First-principles data

C₁₂H₁₁BrN₂O (P1̄, no. 2); r²SCAN+rVV10; mean Bader charge on carbon atoms 0.26 e; mean Bader charge on hydrogen atoms 0.07 e; mean Bader charge on oxygen atoms -1.26 e; mean Bader charge on nitrogen atoms -1.28 e; mean Bader charge on bromine atoms -0.10 e
K₂TlVSe₄ (I4̄2m, no. 121), uniaxial [001] strain of +1%; PBEsol; softest optical mode frequency at q = 0 (negative if unstable) 43.25 cm-1